## CdHgSeTe (space group Pmc21), (010) surface, 7.7 Å film
DFT (PBEsol) results
surface energy σ: 0.22 J/m^2

## orthorhombic TiIrGe (space group Pnma), (210) surface
r2SCAN meta-GGA results
surface energy σ: 1.74 J/m^2

## tetragonal Zr<sub>3</sub>Se (space group I-4), (100) surface, 11.0 Å film
r2SCAN meta-GGA results
surface energy σ: 1.68 J/m^2

## tetragonal MnIrPt (space group P4mm), (111) surface
r2SCAN meta-GGA results
surface energy σ: 2.28 J/m^2

## monoclinic nitrogen oxide trifluoride (space group Cc), (11-2) surface
r²SCAN+rVV10 results
surface energy σ: 0.11 J/m^2

## Ba4RuO6 (space group R-3c), (12-32) surface
r2SCAN meta-GGA results
surface energy σ: 0.79 J/m^2

## monoclinic Zn<sub>3</sub>Al<sub>2</sub>S<sub>6</sub> (space group C2), (21-1) surface
r2SCAN meta-GGA results
surface energy σ: 0.65 J/m^2

## orthorhombic CaGe (space group Cmcm), (010) surface
DFT (PBEsol) results
surface energy σ: 0.53 J/m^2

## trigonal Sr<sub>2</sub>AgHgSnSb (space group P3m1), (01-11) surface
r²SCAN+rVV10 results
surface energy σ: 0.81 J/m^2

## cubic LiTl<sub>2</sub>CoF<sub>6</sub> (space group Fm-3m), (110) surface
r2SCAN meta-GGA results
surface energy σ: 0.27 J/m^2

## tetragonal Nb<sub>2</sub>Mn (space group I4/mmm), (110) surface, no spin
r2SCAN meta-GGA results
surface energy σ: 2.62 J/m^2

## rhombohedral VSiO<sub>3</sub> (space group R-3), (2-1-13) surface
r2SCAN meta-GGA results
surface energy σ: 1.50 J/m^2